{"formula": "Nb2MoO6", "sg": "P2/c", "xc": "r²SCAN+U", "unit cell volume [Å³]": 214.7, "number of formula units Z": 2, "volume per atom [Å³]": 11.93}
{"formula": "PbCd4S3Se2", "sg": "C2/m", "xc": "DFT (r2SCAN)", "unit cell volume [Å³]": 451.0, "number of atoms in the cell": 20}
{"formula": "AgCuZnSiTe4", "sg": "I-4, #82", "xc": "DFT-LDA", "cell volume [Å³]": 433.7, "number of formula units Z": 2}
{"formula": "CaZn7O8", "sg": "P3m1, #156", "xc": "SevenNet-l3i5 (machine-learned potential)", "volume of the unit cell (16 atoms) [Å³]": 208.1}
{"formula": "BaLaPd4GeSi3", "sg": "P21/m, #11", "xc": "DFT (PBEsol)", "unit-cell volume (Z = 4) [Å³]": 768.8, "volume per atom [Å³]": 19.22}
{"formula": "perovskite barium zirconium sulfide", "xc": "DFT (PBE)", "volume of the unit cell (Z = 4) [Å³]": 505.8}
{"formula": "Co3Cu", "sg": "P4/mmm, #123", "xc": "DFT (PBEsol)", "cell volume V [Å³]": 42.48, "number of atoms in the cell": 4, "volume per atom [Å³]": 10.62}
{"formula": "TaAlSi", "sg": "Cmcm", "xc": "DFT (PBEsol)", "unit-cell volume [Å³]": 182.0, "number of atoms in the cell": 12}